{"formula": "amorphous WO3", "case": "H on O's site, mean over sites, Fermi level at the valence band's top, against H2 molecules and O2 molecules", "xc": "HSE", "remark": "this method failed its lab check; a learned potential made the glass", "formation energy in charge state +1 [eV]": 0.36, "formation energy in charge state 0 [eV]": 3.80}